Computed values

Formula & Space group & Functional & Result \\
\hline
SnCoF$_6$ & R$\bar{3}$ & r²SCAN+U & volume of the unit cell (hexagonal axes, 24 atoms) 322.1 Å³ \\
CdZn5Se4Te2 & P31m & SevenNet-l3i5 (machine-learned potential) & unit cell volume (Z = 1) 319.4 Å³ \\
ZnSiP$_2$ & P4/mmm & DFT-PBEsol & conventional cell volume (4 atoms) 58.13 Å³ \\
PdK$_2$Br$_4$ & P4/mmm & HSEsol & volume of the conventional unit cell (7 atoms) 233.9 Å³ \\
MoCuO$_3$ & P$\bar{1}$ & DFT-r2SCAN & unit-cell volume 1028 Å³; number of formula units Z 16; volume per atom 12.85 Å³ \\
ZrHCl & R$\bar{3}$m & DFT-PBE & unit cell volume (hexagonal axes) 306.5 Å³; number of atoms in the cell 18; volume per atom 17.03 Å³ \\
GaAl$_3$O$_6$ & R3 & PET-MAD-S 1.6 (machine-learned potential) & conventional cell volume (hexagonal axes) 263.9 Å³; number of formula units Z 3; volume per atom 8.796 Å³ \\
L12 SnPt$_3$ & Pm$\bar{3}$m & HISS & unit cell volume 63.97 Å³; number of formula units Z 1 \\